crystal & space group & theory & result \\
\hline
FeGa2(PO4)3 & Cmcm & r2SCAN+U & density ρ 4.23 g/cm^3; decomposition energy (negative if stable) 22 meV per atom \\
Y2TaN3O & Immm & BEEF-vdW & atomic volume 13.8 Å³ per atom \\